Calculated properties

Within PBEsol+U, rhombohedral Sr3Mn2O8 [R-3m, no. 166] (remark: other calculations of this phase find no net moment) is found to have a magnetic moment per formula unit of 4.00 μB.

monoclinic Ca2N2S [C2/c, no. 15] was studied in r2SCAN, where its magnetic moment per formula unit equals 0.00 μB.

monoclinic Cu2GeS3 [Cc, no. 9] was studied in r2SCANh, where its total magnetic moment equals 0.00 μB per formula unit.

cubic Ba2TaNbO6 [Fm-3m, no. 225] was studied in r2SCAN (remark: the magnetic order is undecided), where its net moment equals 0.00 μB/formula unit.

tetragonal MnRhPdAs [P4/nmm, no. 129] was studied in r2SCAN, where its net magnetic moment equals 4.30 μB per formula unit.

CuB2O4 [I-42d] was studied in HSEsol, where its net moment equals 0.67 μB/formula unit.

Within HSE06, trigonal Fe2Ga [P-3m1, no. 164] is found to have a net moment per formula unit of 5.17 μB.

cubic La3In2Ga3O12 [Ia-3d, no. 230] was studied in r2SCANh, where its magnetic moment per formula unit equals 0.00 μB.

tetragonal Na4LiF5 [I4/m, no. 87] was studied in r2SCAN+rVV10, where its net moment per formula unit equals 0.00 μB.

trigonal TbScSe2 [P-3m1, no. 164] was studied in r2SCAN (remark: 4f moments left out), where its total magnetic moment equals 0.00 μB/formula unit.

Within PBEsol, CuGa [P-6m2] is found to have a total magnetic moment of 0.00 μB per formula unit.

triclinic Ca2Mn2O7 [P-1, no. 2] was studied in r2SCAN+U, where its net moment equals 0.00 μB/formula unit.